First-principles data

We ran HSE on the tetragonal Ba5Sb3F(112) surface (space group I4/mcm, no. 140) (terminated by a half-occupied layer of Ba2F2 over Ba, from the bulk band edges) and found that its surface electron affinity is 1.26 eV.
When rocksalt EuTe is calculated with HSE06, corrected for spin-orbit coupling, the enthalpy of formation is -1.92 eV/atom. When it is measured, the formation enthalpy is -389.9 kJ/mol.
We ran r²SCAN on orthorhombic NbPd2 (space group Immm, no. 71) and found that its elastic shear modulus is 80 GPa and its elastic modulus is 214 GPa.
We ran r²SCAN on trigonal Co2Cu7 (space group P-31m, no. 162) (cell parameters taken from Co2Pt7) and found that its electronic DOS in a window of about ±0.2 eV centered on the Fermi energy is 0.576 states/eV per atom, its spin polarization near EF is -51.48 % and its largest on-site spin moment is 1.998 μ_B.
We ran optPBE-vdW on monoclinic PbHgSeTe (space group P2/m, no. 10) (remark: doubtful: it includes the strain energy of another functional's geometry) and found that its enthalpy of formation is -0.21 eV/atom.
We ran GGA-PBEsol on tetragonal PdNi2Sn (space group P4/mmm, no. 123) and found that its cell volume per atom is 13.6 Å3/atom.
When the orthorhombic CuGa2AsSe2(010) surface (space group Cmc21, no. 36) (thickness t = 10.3 Å) is calculated with HSEsol, the surface electron affinity is 3.84 eV.
We ran r2SCAN+SOC on p-type transport in tetragonal Ca4Bi2O (space group I4/mmm, no. 139) (remark: The undoped crystal's own electrons and holes change the coefficient by 10 μV/K or more up to 10¹⁸ per cm³ at 900 K, and the second set's often at heavier doping and lower temperature too. Those values hang on the gap, and on giving electrons and holes the same relaxation time. r2SCAN usually makes a gap too narrow. HSE06 gives these bands a gap of 0.87 eV) and found that its Seebeck coefficient α for a doping density of 1e+18/cm³ at 900 K is 348 uV/K, its Seebeck coefficient α for a doping density of 1e+19/cm³ at 900 K is 339 uV/K and its Seebeck coefficient α for a doping density of 1e+20/cm³ at 900 K is 163 uV/K.
We ran r²SCAN on the XPS Ba 3d signal of tetragonal BaNb4O6 (space group P4/mmm, no. 123) (reference: barium, in space group 229) and found that its binding energy with respect to EF is 780.58 eV, its core-level ΔEb is 0.08 eV, its initial-state contribution to the core-level shift is -1.32 eV and its screening correction to the initial-state core-level shift is 1.40 eV.
When Nb4Se5STe2 (space group P1) is calculated with rVV10, the electronic DOS in a window of about ±0.4 eV centered on the Fermi energy is 0.736 states/eV per atom.
When tetragonal MgIrAl5 (space group P4/mmm, no. 123) is calculated with r²SCAN, the mean atoms-in-molecules (AIM) basin volume for Mg is 5.7 Å3, the mean atoms-in-molecules (AIM) basin volume for Ir is 41.5 Å3 and the mean atoms-in-molecules (AIM) basin volume for Al is 14.3 Å3.
We ran r²SCAN on Fe12Cu2Al37 (space group Cm) and found that its minimum Fe–Al interatomic distance is 2.34 Å and its minimum Cu–Al interatomic distance is 2.37 Å.